Computed values

Si4GeSn3 (#8) by DFT-HSE06 → volume of the conventional unit cell 407.7 Å³, number of formula units Z 2
VMo3Se5Te3 (P3m1) by rVV10 → unit cell volume (Z = 1) 277.1 Å³
Ca7Al4Ge6 (#38) by DFT-r2SCAN → unit cell volume (Z = 2) 822.5 Å³
Mn2Cd2N (#65) by PET-OMat-S (machine-learned potential) (remark: doubtful) → volume of the unit cell 153.4 Å³, number of atoms in the cell 10
CsMgPO4 (Pnma) by DFT-r2SCAN → cell volume V (28 atoms) 479.9 Å³, volume per atom 17.14 Å³
Pb3SiGe4 (P-43m) by PET-MAD-S 1.6 (machine-learned potential) → cell volume V (8 atoms) 233.5 Å³, volume per atom 29.18 Å³
Hf3Ru2Pd (#123) by DFT-PBEsol → volume of the conventional unit cell (6 atoms) 101.7 Å³, volume per atom 16.95 Å³
InAlO3 (#160) by PBE+D3(BJ) → volume of the unit cell (hexagonal axes, 15 atoms) 180.4 Å³
CaLaMnFeO6 (#7) by r2SCAN+U → volume of the unit cell (Z = 2) 226.2 Å³
ordered RbSe0.75S0.25 (#156) by DFT-r2SCAN → unit cell volume 298.3 Å³, number of atoms in the cell 8
ReNiGe (#216) by DFT-PBEsol → volume of the unit cell 174.5 Å³, number of atoms in the cell 12
Rb2AuBr (#123) by DFT-HSE06 → unit cell volume 147.0 Å³, number of atoms in the cell 4
MoGe (#198) by vdW-DF-cx → cell volume (Z = 4) 123.6 Å³
Ca3MgTi8F40 (#8) by PBE0 → unit cell volume (104 atoms) 1596 Å³
MgAu6Zn (P4/mmm) by DFT (LDA) → volume of the unit cell 130.1 Å³, number of atoms in the cell 8
LiSr2NS (#123) by DFT (LDA) → cell volume V 97.93 Å³, number of atoms in the cell 5
KN3 (R-3m) by r2SCAN+rVV10 → unit cell volume (hexagonal axes) 236.8 Å³, number of formula units Z 3
Ga5In3N8 (P3m1) by r2SCAN+SOC → cell volume 206.5 Å³, number of formula units Z 1
ordered SrHf0.5Zr0.5O3 (#123) by MACE-MPA-0 (machine-learned potential) → cell volume V 144.9 Å³, number of atoms in the cell 10, volume per atom 14.49 Å³
LaIn3 (Pm-3m) by DFT-PBE → unit cell volume (4 atoms) 110.1 Å³, volume per atom 27.54 Å³
Ba2BeS2F2 (#72) by r2SCAN+rVV10 → volume of the conventional unit cell 576.5 Å³, number of formula units Z 4
MgO (#136) by DFT-r2SCAN → cell volume 98.76 Å³, number of atoms in the cell 8
ScTiIr (#189) by DFT-r2SCAN → unit cell volume 162.7 Å³, number of formula units Z 3
SnMoSe4 (#82) by DFT-PBEsol → unit cell volume (Z = 2) 357.3 Å³, volume per atom 29.78 Å³